We ran PBEsol on La2RhCuB2N2 in #115 (remark: without LO-TO splitting) and found that its highest zone-center phonon frequency is 1020 cm⁻¹.
We ran SevenNet-0 (machine-learned potential) on Li5InF8 in #119 (remark: without LO-TO splitting) and found that its highest zone-center phonon frequency is 510 cm⁻¹.